C13H16N2O2S (P-1) by r²SCAN+rVV10 => electron density of states mass 4.3 m_e, effective density of conduction states at 300 K 2.2e+20 per cm³, distance to the next conduction band 0.28 eV, hole mass 17 m_e, hole density of states mass 13 m_e, effective density of valence states at 300 K 1.1e+21 per cm³
CuMnIO6 (P4_2nm) by r2SCAN meta-GGA => electron density of states mass 6.2 m_e, effective density of conduction states at 300 K 3.9e+20 per cm³, distance to the next conduction band of its spin 0.07 eV, hole mass 3.8 m_e, hole density of states mass 5.1 m_e, effective density of valence states at 300 K 2.9e+20 per cm³
K2Zr(C2O4)3·2H2O (C2/c) by r²SCAN+rVV10 => electron density of states mass 6.9 m_e, effective density of conduction states at 300 K 4.5e+20 per cm³, distance to the next conduction band 0.29 eV, hole mass 45 m_e, hole density of states mass 18 m_e, effective density of valence states at 300 K 1.9e+21 per cm³
MgMo2O7 (magnesium dimolybdate) (P2_1) by r2SCAN meta-GGA => electron density of states mass 8.8 m_e, effective density of conduction states at 300 K 6.6e+20 per cm³, distance to the next conduction band 0.00 eV, hole mass 41 m_e, hole density of states mass 31 m_e, effective density of valence states at 300 K 4.2e+21 per cm³
NH4CdCl3 (Pnma) by r²SCAN+rVV10 => electron density of states mass 0.42 m_e, effective density of conduction states at 300 K 6.8e+18 per cm³, distance to the next conduction band 0.54 eV, hole mass 4.2 m_e, hole density of states mass 11 m_e, effective density of valence states at 300 K 9.4e+20 per cm³
Y4Si2O7S3 (I4_1/amd) by r2SCAN meta-GGA => electron density of states mass 1.6 m_e, effective density of conduction states at 300 K 5.2e+19 per cm³, distance to the next conduction band 0.22 eV, hole mass 5.7 m_e, hole density of states mass 4.1 m_e, effective density of valence states at 300 K 2.1e+20 per cm³
Ba2HfO4 (Pbam) by r2SCAN meta-GGA => electron density of states mass 0.66 m_e, effective density of conduction states at 300 K 1.4e+19 per cm³, distance to the next conduction band 0.46 eV, hole mass 2.2 m_e, hole density of states mass 3.7 m_e, effective density of valence states at 300 K 1.8e+20 per cm³
RbYBe2Cl8 (R-3) by r²SCAN+rVV10 => electron density of states mass 9.0 m_e, effective density of conduction states at 300 K 6.8e+20 per cm³, distance to the next conduction band 0.00 eV, hole mass 6.6 m_e, hole density of states mass 10 m_e, effective density of valence states at 300 K 8.3e+20 per cm³
ZnMoF6 (P-31c) by r²SCAN+U => electron density of states mass 13 m_e, effective density of conduction states at 300 K 1.1e+21 per cm³, distance to the next conduction band of its spin 0.00 eV, hole mass 15 m_e, hole density of states mass 15 m_e, effective density of valence states at 300 K 1.4e+21 per cm³
K3NpO4 (P2/c) by r2SCAN meta-GGA => electron density of states mass 13 m_e, effective density of conduction states at 300 K 1.2e+21 per cm³, distance to the next conduction band of its spin 0.00 eV, distance to the conduction bottom of the other spin 0.49 eV, hole mass 22 m_e, hole density of states mass 13 m_e
Zn2MoO4(TeO3) (P21) by r2SCAN meta-GGA => electron density of states mass 2.6 m_e, effective density of conduction states at 300 K 1.1e+20 per cm³, distance to the next conduction band 0.03 eV, hole mass 7.4 m_e, hole density of states mass 10 m_e, effective density of valence states at 300 K 8e+20 per cm³
Cs2PbO2 (P-1) by r²SCAN+rVV10 => electron density of states mass 0.90 m_e, effective density of conduction states at 300 K 2.1e+19 per cm³, distance to the next conduction band 0.58 eV, hole mass 2.6 m_e, hole density of states mass 3.2 m_e, effective density of valence states at 300 K 1.5e+20 per cm³
Zr3O3N2 (Cm) by r2SCAN meta-GGA => electron density of states mass 2.2 m_e, effective density of conduction states at 300 K 8.4e+19 per cm³, distance to the next conduction band 0.06 eV, hole mass 1.5 m_e, hole density of states mass 5.1 m_e, effective density of valence states at 300 K 2.9e+20 per cm³
NaCo2(SeO4)2(OH)·H2O (Cm) by r²SCAN+U => electron density of states mass 0.55 m_e, effective density of conduction states at 300 K 1e+19 per cm³, distance to the next conduction band of its spin 0.44 eV, hole mass 4.7 m_e, hole density of states mass 4.5 m_e, effective density of valence states at 300 K 2.4e+20 per cm³
rhombohedral aluminum carbide by r2SCAN meta-GGA => electron density of states mass 0.99 m_e, effective density of conduction states at 300 K 2.5e+19 per cm³, distance to the next conduction band 1.10 eV, hole mass 1.9 m_e, hole density of states mass 4.0 m_e, effective density of valence states at 300 K 2e+20 per cm³
AuRhTeO6 (P-31c) by r2SCAN meta-GGA => electron density of states mass 5.0 m_e, effective density of conduction states at 300 K 2.8e+20 per cm³, distance to the next conduction band of its spin 0.04 eV, hole mass 1.4 m_e, hole density of states mass 3.7 m_e, effective density of valence states at 300 K 1.8e+20 per cm³
CsFePuCl6 (C2) by r²SCAN+U+rVV10 => electron density of states mass 15 m_e, effective density of conduction states at 300 K 1.5e+21 per cm³, distance to the next conduction band of its spin 0.01 eV, distance to the conduction bottom of the other spin 1.69 eV, hole density of states mass 22 m_e, effective density of valence states at 300 K 2.6e+21 per cm³
Rb3LaY2S6 (C2/m) by r²SCAN+rVV10 => electron density of states mass 1.4 m_e, effective density of conduction states at 300 K 4e+19 per cm³, distance to the next conduction band 0.34 eV, hole mass 1.1 m_e, hole density of states mass 2.0 m_e, effective density of valence states at 300 K 7.2e+19 per cm³
KBa3TaO6 (R-3c) by r2SCAN meta-GGA => electron density of states mass 2.8 m_e, effective density of conduction states at 300 K 1.2e+20 per cm³, distance to the next conduction band 0.24 eV, hole mass 7.6 m_e, hole density of states mass 19 m_e, effective density of valence states at 300 K 2.1e+21 per cm³
BeV2O6 (C2/c) by r2SCAN meta-GGA => electron density of states mass 4.5 m_e, effective density of conduction states at 300 K 2.4e+20 per cm³, distance to the next conduction band 0.00 eV, hole mass 5.1 m_e, hole density of states mass 7.8 m_e, effective density of valence states at 300 K 5.5e+20 per cm³
Ba2Ta2O7 (C2/m) by r2SCAN meta-GGA => electron density of states mass 0.55 m_e, effective density of conduction states at 300 K 1e+19 per cm³, distance to the next conduction band 0.76 eV, hole mass 3.9 m_e, hole density of states mass 5.6 m_e, effective density of valence states at 300 K 3.3e+20 per cm³
Ca3UO6 (P21/c) by r2SCAN meta-GGA => electron density of states mass 36 m_e, effective density of conduction states at 300 K 5.4e+21 per cm³, distance to the next conduction band 0.00 eV, hole mass 2.8 m_e, hole density of states mass 3.1 m_e, effective density of valence states at 300 K 1.4e+20 per cm³
LiZn2GaSe4 (I-42m) by r2SCAN meta-GGA => electron density of states mass 0.18 m_e, effective density of conduction states at 300 K 1.9e+18 per cm³, distance to the next conduction band 1.10 eV, hole mass 0.75 m_e, hole density of states mass 0.98 m_e, effective density of valence states at 300 K 2.4e+19 per cm³
C4H16Br6N2Sn (Pnnm) by r²SCAN+rVV10 => electron density of states mass 0.88 m_e, effective density of conduction states at 300 K 2.1e+19 per cm³, distance to the next conduction band 0.15 eV, hole mass 1.8 m_e, hole density of states mass 4.4 m_e, effective density of valence states at 300 K 2.3e+20 per cm³